Calculated properties

B2 VRu (space group Pm-3m)
functional: rev-vdW-DF2
cell volume V: 26.65 Å³
number of formula units Z: 1

hcp Ag
functional: SevenNet-l3i5 (machine-learned potential)
conventional cell volume: 36.11 Å³
number of atoms in the cell: 2

Nb2Ir2InBi (space group I-42d)
functional: DFT-r2SCAN
unit-cell volume (Z = 4): 491.3 Å³
volume per atom: 20.47 Å³

CrPdFe4 (space group F-43m)
functional: DFT-HSE06
cell volume: 336.7 Å³
number of atoms in the cell: 24

Hg3SSeTe (space group P3m1)
functional: DFT-PBEsol
unit-cell volume: 353.1 Å³
number of formula units Z: 2
volume per atom: 29.42 Å³

TiNbO4 (space group P-421m)
functional: MACE-MPA-0 (machine-learned potential)
unit cell volume: 138.3 Å³
number of atoms in the cell: 12

V2Ni3Pt4 (space group C2/m)
functional: DFT-r2SCAN
cell volume (Z = 2): 235.8 Å³
volume per atom: 13.10 Å³

SrCuGe3 (space group I4mm)
functional: MACE-MPA-0 (machine-learned potential)
unit cell volume (10 atoms): 207.6 Å³
volume per atom: 20.76 Å³

Co6Pd2SiGe3 (space group P3m1)
functional: PET-OMat-S (machine-learned potential)
conventional cell volume (12 atoms): 153.0 Å³

ZrTiSnS6 (space group P3m1)
functional: rev-vdW-DF2
volume of the unit cell: 193.1 Å³
number of atoms in the cell: 9
volume per atom: 21.46 Å³

Hf2Ta4VW6 (space group Cm)
functional: DFT-r2SCAN
volume of the conventional unit cell: 458.9 Å³
number of atoms in the cell: 26

V3SiC (space group Cmcm)
functional: DFT-r2SCAN
unit cell volume: 229.0 Å³
number of atoms in the cell: 20

Sr3Ca3Mn5TiO18 (space group P3)
functional: r2SCAN+U
volume of the unit cell: 324.3 Å³
number of atoms in the cell: 30
volume per atom: 10.81 Å³

FeIn2 (space group P4/mmm)
functional: DFT-r2SCAN
unit cell volume (Z = 1): 62.34 Å³

In2Ga4AsP3Sb2 (space group C2)
functional: PET-OMat-S+D3(BJ) (machine-learned potential)
unit-cell volume: 602.7 Å³
number of formula units Z: 2

HfNbF6 (space group I4/mmm)
functional: DFT-r2SCAN
cell volume V: 283.9 Å³
number of formula units Z: 2

SnH4 (space group Cmcm)
functional: DFT-PBEsol
cell volume V: 203.8 Å³
number of formula units Z: 4

KLiTiF6 (space group P312)
functional: DFT-r2SCAN
unit-cell volume (9 atoms): 132.8 Å³

InSb (space group P42/mnm)
functional: PET-MAD-S 1.6+D3(BJ) (machine-learned potential)
unit cell volume (Z = 4): 290.7 Å³

CaAgSeCl (space group R-3m)
functional: r2SCAN+D3(BJ)
cell volume (hexagonal axes): 579.8 Å³
number of atoms in the cell: 24

NbReMo2S8 (space group P-6m2)
functional: rVV10
volume of the conventional unit cell (Z = 1): 226.9 Å³
volume per atom: 18.91 Å³

HfNbSi2 (space group Cmmm)
functional: DFT-PBE
cell volume (Z = 2): 133.6 Å³

Ac4O5Te (space group P-3m1)
functional: DFT-HSE06
cell volume: 212.9 Å³
number of formula units Z: 1

Co3NiAg2Sb8 (space group Cm)
functional: MACE-MPA-0 (machine-learned potential)
cell volume (Z = 2): 584.2 Å³

Au3Ag3Sn2 (space group Amm2)
functional: DFT-PBE
conventional cell volume: 313.2 Å³
number of atoms in the cell: 16

CsLiZrF6 (space group P312)
functional: DFT-r2SCAN
unit cell volume: 166.2 Å³
number of formula units Z: 1
volume per atom: 18.47 Å³

Cd2Si2PAs3 (space group C2)
functional: DFT-r2SCAN
volume of the unit cell: 372.1 Å³
number of formula units Z: 2
volume per atom: 23.26 Å³

Th2SiGe (space group Pmc21)
functional: PET-MAD-S 1.6 (machine-learned potential)
conventional cell volume: 193.4 Å³
number of formula units Z: 2

LiNbO3-type ZnSnO3
functional: DFT-r2SCAN
unit-cell volume (hexagonal axes): 339.1 Å³
number of formula units Z: 6
volume per atom: 11.30 Å³

KBa3CuO4 (space group I4mm)
functional: DFT-r2SCAN
volume of the conventional unit cell (18 atoms): 369.4 Å³

ZnInPTe (space group R3m)
functional: N12
cell volume V (hexagonal axes, 12 atoms): 318.1 Å³

B2S3 (space group C2)
functional: DFT-r2SCAN
volume of the conventional unit cell: 921.2 Å³
number of formula units Z: 8
volume per atom: 23.03 Å³